Simulation summary

* SiSeS [P21/c]: a learned potential, harmonic, on a structure that the potential relaxed and DFT didn't lowest Γ-point optical phonon frequency from a machine-learned potential (negative if imaginary) 58 cm^-1, MLIP highest zone-center phonon frequency without the non-analytical correction 601 cm^-1, lowest vibrational wavenumber among modes that double the unit cell (machine-learned force field, negative when imaginary) 25 cm^-1, MLIP minimum phonon frequency ω_min (negative if imaginary, otherwise 0) 0 cm^-1, upper limit of the phonon spectrum predicted by an ML potential 610 cm^-1, average phonon frequency from a machine-learning interatomic potential 269 cm^-1
* Rh2BaGe4S6 [Pbca]: a learned potential, harmonic, on a structure that the potential relaxed and DFT didn't lowest Γ-point optical phonon frequency from a machine-learned potential (negative if imaginary) 24 cm^-1, MLIP highest zone-center phonon frequency without the non-analytical correction 427 cm^-1, lowest vibrational wavenumber among modes that double the unit cell (machine-learned force field, negative when imaginary) 15 cm^-1, MLIP minimum phonon frequency ω_min (negative if imaginary, otherwise 0) 0 cm^-1, upper limit of the phonon spectrum predicted by an ML potential 429 cm^-1, average phonon frequency from a machine-learning interatomic potential 222 cm^-1
* MgSc3O [Pm-3m], element: Sc: a learned potential, harmonic, on a structure that the potential relaxed and DFT didn't lowest Γ-point optical phonon frequency from a machine-learned potential (negative if imaginary) 206 cm^-1, MLIP highest zone-center phonon frequency without the non-analytical correction 419 cm^-1, lowest vibrational wavenumber among modes that double the unit cell (machine-learned force field, negative when imaginary) 100 cm^-1, MLIP minimum phonon frequency ω_min (negative if imaginary, otherwise 0) 0 cm^-1, upper limit of the phonon spectrum predicted by an ML potential 419 cm^-1, average phonon frequency from a machine-learning interatomic potential 240 cm^-1
* GaAuTi2 [Cmcm]: PET-OMat, harmonic, on a structure that the potential relaxed and DFT didn't lowest Γ-point optical phonon frequency from a machine-learned potential (negative if imaginary) 52 cm^-1, MLIP highest zone-center phonon frequency without the non-analytical correction 258 cm^-1, lowest vibrational wavenumber among modes that double the unit cell (machine-learned force field, negative when imaginary) 47 cm^-1, MLIP minimum phonon frequency ω_min (negative if imaginary, otherwise 0) 0 cm^-1, upper limit of the phonon spectrum predicted by an ML potential 258 cm^-1, average phonon frequency from a machine-learning interatomic potential 153 cm^-1